Simulation summary

Q: What does r2SCAN+U give for MnFeGaO₄ (Imma, orthorhombic)?
A: The √⟨u_a²⟩ of Mn at 298 K is 0.072 Å, the rms displacement of Mn along the b axis at 298 K is 0.075 Å, the Mn c-axis RMS displacement at 298 K is 0.073 Å, the √⟨u_a²⟩ of Fe at 298 K is 0.073 Å, the rms displacement of Fe along the b axis at 298 K is 0.066 Å and the Fe c-axis RMS displacement at 298 K is 0.070 Å.